Simulation summary

1. YAB (yttrium aluminum borate) (No. 155), holes: r2SCAN + SOC (remark: The holes are so heavy that they may hop rather than move in bands, which the calculation assumes) absolute Seebeck coefficient S(T = 300 K) at doping level N = 1e+18 cm⁻³ 802 μV/K, absolute Seebeck coefficient S(T = 300 K) at doping level N = 1e+19 cm⁻³ 604 μV/K, absolute Seebeck coefficient S(T = 300 K) at doping level N = 1e+20 cm⁻³ 405 μV/K, absolute Seebeck coefficient S(T = 300 K) at doping level N = 1e+21 cm⁻³ 203 μV/K
2. lisiguangite (BiCuPtS₃): r2SCAN shifted to the HSE06 gap + SOC calculated excess of the optical onset over the energy gap 0.07 eV, direct-transition absorption onset at α = 10 × 10⁴ cm⁻¹ 1.41 eV, optical absorption coefficient for vertical transitions at a wavelength of 589 nm 38 per μm, η_max of an ideal 0.5 μm thick solar cell (direct transitions only) 30.5 %
3. Sc2ZrNbGe2 (P-4m2): r²SCAN lowest optical phonon frequency at Γ (imaginary shown as negative) 121.7 cm-1
4. Ba₃UZrS₆ (No. 167): r2SCAN+rVV10 ΔE_hull 0.0 meV atom⁻¹, energy of cohesion 5.63 eV per atom, mass per unit volume 5.28 g/cm^3, ΔH_f (incl. SOC) -2.246 eV per atom
5. CdZn(SCN)4 (I-4): r2SCAN shifted to the HSE06 gap ordinary refractive index at 589 nm 1.99, refractive index along the c axis at 589 nm 1.84
6. Cs₄HoY₃Se₈ (No. 166): r2SCAN+rVV10 shifted to the HSE06 gap zero-frequency electronic refractive index 2.28, high-frequency dielectric constant 5.18, n at 589 nm 2.42, optical birefringence (λ → ∞) 0.062, birefringence (λ = 589 nm) 0.088, direct-transition absorption onset at α = 1 × 10⁴ cm⁻¹ 3.33 eV
7. platinum(IV) sulfide (No. 166): r2SCAN + SOC (remark: The undoped crystal's own electrons and holes change the coefficient by 10 μV/K or more up to 10¹⁸ per cm³ at 900 K, and the second set's often at heavier doping and lower temperature too. Those values hang on the gap, and on giving electrons and holes the same relaxation time. r2SCAN usually makes a gap too narrow. HSE06 gives these bands a gap of 2.11 eV) undoped electrical conductivity over relaxation time along the a axis at 900 K 0.0038 ×10¹⁸ per Ω m s, intrinsic electrical conductivity in the c direction divided by the relaxation time at 900 K 0.0014 ×10¹⁸ per Ω m s
8. KHPo (No. 6): r2SCAN+rVV10 calculated band gap with SOC 0.00 eV